r2SCAN with HSE06 band edges gives the Cl_O defect in wolframite-type MgMoO₄ (4g site at (0.28, 0.39, 0.06), under growth conditions most favorable to the defect) (remark: further charges may be stable) an E_form at the VBM (q = +1) of -1.32 eV and an E_form at the VBM (q = 0) of 1.73 eV.

r2SCAN with HSE06 band edges predicts that K on Ba's site in Ba3MgSb2O9 (space group P63/mmc) (site 4f at 1/3 2/3 0.09, in the growth that favours it most) (remark: further charges may be stable) has an E_form at the VBM (q = +1) of 2.22 eV, an E_form at the VBM (q = 0) of 1.49 eV and an E_form at the VBM (q = -1) of 2.27 eV.

r2SCAN with HSE06 band edges predicts that Ba on Rb's site in Rb2Cu2TiS4 (space group P42/mcm) (in the growth that favours it most) (remark: further charges may be stable) has an E_form at the VBM (q = +1) of -0.72 eV and an E_form at the VBM (q = 0) of 1.30 eV.

r2SCAN with HSE06 band edges gives the Cl_O defect in cubic ZnO₂ (assuming phase equilibrium with the bulk decomposition products) an E_form at the VBM (q = +1) of 2.10 eV, an E_form at the VBM (q = 0) of 2.92 eV and an E_form at the VBM (q = -1) of 4.45 eV.